Simulation summary

La$_2$ScAlO$_6$ (P2$_1$/c, #14) by MACE-MPA-0 (machine-learned potential) → lowest optical phonon at the zone centre (negative if imaginary) 86.58 cm⁻¹
BiSCl (Pnma) by r2SCAN meta-GGA → density 5.65 g/cm³, energy above competing phases -35 meV/atom, cohesive energy 2.94 eV/atom; vs experiment: density 6.04 g/cm³ (298 K, X-ray)
FeSbO4 (I41md), transition: Néel by r2SCAN disordered spins → mean-field Néel temperature from disordered spins 446 K
cubic rubidium sulphide, -0.8% (001) biaxial strain by MS2 → energy relative to the unstrained cell 0.879 meV/atom, mean in-plane stress, positive in tension -0.278 GPa
LaI$_3$ (lanthanum triiodide) (P6$_3$/m, #176) by DFT (PBEsol) → density 5.679 g/cm³, mean distance to the nearest neighbour 3.273 Å, lattice constant a 8.700 Å, lattice constant c 4.636 Å, mean distance from the I site to its 3 nearest neighbours 3.331 Å; vs experiment: LaI3 (Cmcm): density 5.63 g/cm³
Sr$_2$CuO$_2$(CO$_3$) (P$\bar{4}$2$_1$m, #113) by a test of r2SCAN's magnetic order (no splitting calculated) → mean altermagnetic splitting in HSE06 0.000 eV
MgCoNi$_6$H$_2$ (Fm$\bar{3}$m, #225), double counting: fixed, kelvin: 600 by PBEsol+DMFT at 600 K with a fixed double counting → magnetic ions' share of the states at the poorer edge of the gap by DMFT, taken as 0 if there is no gap or a wide band sets it 0.0 %
ZrPtGe (F$\bar{4}$3m, #216), -1% uniaxial strain parallel to [110] by DFT (PBEsol) (remark: without LO-TO splitting) → highest zone-center phonon frequency 216 cm-1
Ta$_4$PTe$_4$ (Pbam, #55) by r2SCAN+rVV10 → net magnetic moment 0.00 μB/atom
Gd$_2$MgAu$_2$ (P4/mbm, #127) by r2SCAN meta-GGA → largest atomic moment 7.16 μB, magnetisation 1.47 T, size of the spin polarisation at Fermi level 1 %, lead of parallel spins over the best other order 4 meV per magnetic atom
LuHBr$_2$ (R3m, #160) by r2SCAN+rVV10 → net magnetic moment 0.00 μB/atom
BaTaO$_3$(100) surface (Pm$\bar{3}$m, #221) by r2SCAN meta-GGA → work function 1.91 eV
Ba$_2$UHfO$_6$ (C2/m, #12) by r2SCAN+U → formation energy -3.58 eV/atom
InS, sheet, two layers, parallel, S over In by SevenNet-l3i5+D3(BJ) (machine-learned potential) → binding energy of the two layers 0.252 J/m²
MgCd3Te4 (Cm) by PET-OMAD-S (machine-learned potential) → transverse speed of sound in a polycrystal 1.524 km/s, elastic Debye temperature 157.5 K
AgAuCoO$_2$ (C2/c, #15) by r2SCAN meta-GGA → net magnetic moment 0.00 μB/atom
4H-elemental silver by r2SCAN meta-GGA → density of states within about 0.2 eV of the Fermi level 0.265 states/eV per atom, mean Fermi velocity 14.30 10⁵ m/s, shear modulus (Hill average) 29.91 GPa, Young's modulus (Hill average) 81.82 GPa, elastic constant C11 145.9 GPa, elastic constant C12 89.81 GPa; vs experiment: Ag (Fm-3m): shear modulus 30.3 GPa (293 K, isotropic aggregate); Ag (fcc, Fm-3m): Young's modulus 82.7 GPa
L10 NiFe, +1.5% uniaxial strain parallel to [001] by EAM (force field) (remark: without LO-TO splitting) → highest zone-center phonon frequency 493 cm-1
face-centered cubic sodium by PET-OMAD-S (machine-learned potential) → energy relative to the bcc structure -1.37 meV/atom
ordered AlAs$_{0.5}$Sb$_{0.5}$ (P$\bar{4}$m2, #115), +2% (001) biaxial strain by PBEsol+SOC → lowest optical phonon at the zone centre (negative if imaginary) 75.96 cm⁻¹
HfMoVC$_2$ (R3m, #160) by r2SCAN meta-GGA → lowest optical phonon at the zone centre (negative if imaginary) 112.9 cm⁻¹
Hf$_2$CN (R3m, #160) by DFT (PBEsol) → formation energy -0.97 eV/atom
LuAlSnO$_5$ (Pbam, #55) by r2SCAN meta-GGA → hole mass in the heaviest direction 8.18 mₑ, holes' distance to the next band at their edge 0.00 eV, electrons' least distance to the next band, among the states near their edge 1.33 eV, holes' least distance to the next band, among the states near their edge 0.00 eV, distance from the electrons' edge to the other spin's 0.00 eV, distance from the holes' edge to the other spin's 0.00 eV
HfTaVC$_2$ (R3m, #160) by r2SCAN meta-GGA → lowest optical phonon at the zone centre (negative if imaginary) 86.66 cm⁻¹